[SevenNet-0 (machine-learned potential)] AlIrNbLi [P4222]: cell volume (Z = 4) = 240.3 Å³
[r2SCAN+rVV10] CuLaSe2 [P21/c]: cell volume (16 atoms) = 367.2 Å³